Crystal, Symmetry, Functional, Remark, Result
Nb2IrCo3, R-3m, HSE, -, "unit cell volume (hexagonal axes, Z = 3) 237.9 Å³; volume per atom 13.22 Å³"
β-SnF2, P212121, GGA-PBE, -, unit cell volume 237.1 Å³; number of formula units Z 4
KSnP, "P6_3mc, No. 186", PET-OMAD-S (machine-learned potential), -, unit cell volume (6 atoms) 172.4 Å³
2H-NbS2, -, GFN1-xTB (tight binding), doubtful: it relaxed to a cell whose proportions differ from the given one's by over 8%, unit cell volume (Z = 2) 93.76 Å³; volume per atom 15.63 Å³
LaCu2As2O4Se2, "C2/m, No. 12", r²SCAN, -, unit cell volume 394.0 Å³; number of atoms in the cell 22; volume per atom 17.91 Å³
Nb2MoRh, "Fm-3m, No. 225", MS2, -, unit cell volume 260.3 Å³; number of formula units Z 4; volume per atom 16.27 Å³
CdPtO3, "Pmma, No. 51", HSE, -, unit cell volume (10 atoms) 121.4 Å³
Hf3ZrO8, P-43m, GGA-PBE, -, unit cell volume 133.3 Å³; number of atoms in the cell 12